We ran r2SCAN+U+rVV10 on Cs2LiMnBr6 (space group P-3m1) and found that its E_f is -1.6 eV per atom.
We ran r2SCAN meta-GGA on hexagonal ZnSc4N3 (space group P63/mmc, No. 194) and found that its E_f is -1.7 eV per atom.
When AgAu(OH)2 (space group C2) is calculated with r2SCAN+rVV10, the E_f is -0.5 eV per atom.
We ran r2SCAN meta-GGA on monoclinic GaTa(PO4)2(SO4) (space group Cc, No. 9) and found that its E_f is -2.3 eV per atom.
We ran r2SCAN+rVV10 on CuIn3As2Se2 (space group P-4m2) and found that its E_f is -0.4 eV per atom.
We ran r2SCAN meta-GGA on HfZr4O (space group C2/c) and found that its E_f is -1.0 eV per atom.
We ran r2SCAN meta-GGA on WC-type MoN (space group P-6m2) and found that its E_f is -0.4 eV per atom. Experimentally, MoN (phase not stated) has a formation enthalpy of -70 kJ/mol.
We ran r2SCAN meta-GGA on hexagonal CaY2Cu15 (space group P6/mmm, No. 191) and found that its E_f is -0.2 eV per atom.